DFT results

With DFT (r2SCAN), we obtain for magnesium osmium hydride (Mg2OsH6) (Fm-3m) a magnetic moment of 0.00 μB/atom.
Calculations on BPSe4 (I222) with rev-vdW-DF2 yield a magnetic moment of 0.00 μB/atom.
With r2SCAN+rVV10, we obtain for sodium palladium telluride (Na2PdTe) (P-3m1) a magnetic moment of 0.00 μB/atom.
With r2SCAN+rVV10, we obtain for manganese bromide (MnBr2) (C2/m) a magnetic moment of 0.00 μB/atom.
Calculations on LaRhSn intermetallic (P-62m) with DFT (r2SCAN) yield a magnetic moment of 0.00 μB/atom.
Calculations on zirconium selenide (ZrSe2) (Pnnm) with DFT (PBE) yield a magnetic moment of 0.00 μB/atom.
With DFT (r2SCAN), we obtain for La3AgSiS7 (P63) a magnetic moment of 0.00 μB/atom.
Calculations on Ba2AgS2Br2 (I4/mmm) with r2SCAN+rVV10 yield a magnetic moment of 0.00 μB/atom.
Calculations on lithium zinc cobalt fluoride (LiZnCoF6) (P42nm) with r2SCAN+U yield a magnetic moment of 0.00 μB/atom.
With DFT (r2SCAN), we obtain for cobalt ruthenium antimonide (CoRuSb4) (C2/m) a magnetic moment of 0.00 μB/atom.
With DFT (r2SCAN), we obtain for K9(CN2)4(N3) (P1) a magnetic moment of 0.00 μB/atom.
Calculations on TaPt3 intermetallic (Pmmn) with DFT (PBE) yield a magnetic moment of 0.00 μB/atom.
With DFT (r2SCAN), we obtain for YbB2 (P6/mmm) a magnetic moment of 0.00 μB/atom.
Calculations on magnesium zirconium iodide (MgZrI4) (P3m1) with DFT (r2SCAN) yield a magnetic moment of 0.00 μB/atom.
With DFT (r2SCAN), we obtain for scandium zinc oxide (Sc3ZnO) (Pm-3m) a magnetic moment of 0.00 μB/atom.
Calculations on LuSeCl (Pbcn) with r2SCAN+D4 yield a magnetic moment of 0.00 μB/atom.
With r2SCAN+D4, we obtain for titanium selenide (TiSe3) (P21/m) a magnetic moment of 0.00 μB/atom.
Calculations on Zr3P2Te (P63/mmc) with DFT (r2SCAN) yield a magnetic moment of 0.00 μB/atom.
Calculations on strontium indium nitride (Sr3InN) (Pm-3m) with DFT (r2SCAN) yield a magnetic moment of 0.00 μB/atom.
Calculations on Li2MgSiO4 (I-42m) with DFT (PBEsol) yield a magnetic moment of 0.00 μB/atom.
With r2SCAN+rVV10, we obtain for CsNaPtP2 (Cmcm) a magnetic moment of 0.00 μB/atom.
With DFT (r2SCAN), we obtain for M'-type DyTaO4 (remark: 4f moments left out) a magnetic moment of 0.00 μB/atom.
Calculations on rubidium potassium aluminum phosphide (Rb2KAlP2) (Ibam) with r2SCAN+rVV10 yield a magnetic moment of 0.00 μB/atom.
With DFT (PBE), we obtain for BaLa2CrTe5 (I4/mcm) a magnetic moment of 0.00 μB/atom.